Computed values

ordered Zr0.125Ti0.875Si [No. 47] was studied in DFT-PBEsol, where its unit cell volume (16 atoms) equals 232.4 Å³ and its volume per atom equals 14.52 Å³. Pd4Te3SeBr8 [No. 8] was studied in r2SCAN+D3(BJ), where its unit cell volume (32 atoms) equals 831.3 Å³ and its volume per atom equals 25.98 Å³. Within DFT-PBEsol, Mg2ZnIn [Cmmm] is found to have a unit cell volume of 160.3 Å³, a number of atoms in the cell of 8 and a volume per atom of 20.03 Å³. Within DFT-r2SCAN, barium molybdenum sulfide (Ba3MoS6) [No. 5] is found to have a unit cell volume (160 atoms) of 4512 Å³. Within WC, GaAlSbBi [P3m1] is found to have a unit cell volume of 120.9 Å³ and a number of atoms in the cell of 4. Within DFT-r2SCAN, CdZn3Sb8 [C2] is found to have a unit cell volume of 1552 Å³ and a number of formula units Z of 4. Within revPBE, Heusler Co2TiAl is found to have a unit cell volume (16 atoms) of 201.9 Å³. Within DFT-PBEsol, Pd2Co2GeSi [P-6m2] (remark: not the ground state) is found to have a unit cell volume of 75.99 Å³, a number of formula units Z of 1 and a volume per atom of 12.67 Å³. wurtzite MgTe [P63mc] was studied in r2SCAN+rVV10, where its unit cell volume (Z = 2) equals 133.7 Å³. monoclinic barium carbonate was studied in DFT-r2SCAN, where its unit cell volume equals 156.8 Å³ and its number of formula units Z equals 2. Within DFT-PBE, FeSi-type RuSi [P213] is found to have a unit cell volume (8 atoms) of 106.2 Å³. rubidium sodium yttrium bromide (Rb2NaYBr6) [No. 225] was studied in r2SCAN+rVV10, where its unit cell volume (40 atoms) equals 1381 Å³.